Computed values

compound & symmetry & functional & remark & energy difference ΔE with respect to the I$\bar{4}$2m ordered configuration [meV atom⁻¹] \\
\hline
NaLi2MoO4 & P-421m & r2SCAN-L & doubtful: it includes the strain energy of another functional's geometry & 392.0 \\